DFT results

[HSE06] Si2N2O (Cmc21), F on O's site next to a vacancy of N (remark: F_O–v_N can rearrange into a lower defect): M_tot (q = +2) = 0 Bohr magnetons, M_tot (q = -1) = 1 Bohr magnetons, M_tot (q = -2) = 0 Bohr magnetons
[HSE06+SOC] Bi2SeS2 (Immm): intrinsic carrier density at 300 K = 2.4e+15 per cm³, intrinsic carrier density at 600 K = 5.1e+17 per cm³, intrinsic carrier density at 900 K = 4.8e+18 per cm³
[r2SCAN+rVV10] RbAuZrS3 (P21/m): per-atom electron population of the occupied Rb(4p) states = 6.0, VBM-referenced center of mass of the occupied Rb 4p partial DOS = -11.32 eV, per-atom electron population of the occupied Au(5d) states = 9.5, VBM-referenced center of mass of the occupied Au 5d partial DOS = -4.50 eV, per-atom electron population of the occupied Zr(4d) states = 2.6, per-atom electron population of the occupied S(3p) states = 4.8
[a dielectric-dependent hybrid+SOC] β-Al0.25Ga1.75O3/β-Al1.25Ga0.75O3 on β-Al0.25Ga1.75O3(001) (remark: this method failed a lab check: barrier for holes): VBO (β-Al0.25Ga1.75O3 relative to β-Al1.25Ga0.75O3) = 0.174 eV
[r²SCAN] CuGe (P63/mmc): bulk resistivity at room temperature = 10 uOhm cm
[r²SCAN] Ca2Cd2As3 (C2/m): electron effective mass me* at 11° from a = 0.37 m_0, me* perpendicular to that axis = 0.19 m_0
[PBEsol] Ca2RuGa3 (R-3m): average DOS within approximately ±0.4 eV of the Fermi level = 0.600 states/eV per atom
[r²SCAN] Nb2PdPt9 (P4/mmm): N_4d(EF) of Nb in states/(eV·Nb atom) = 0.40, N_4d(EF) of Pd in states/(eV·Pd atom) = 0.77, N_5d(EF) of Pt in states/(eV·Pt atom) = 0.52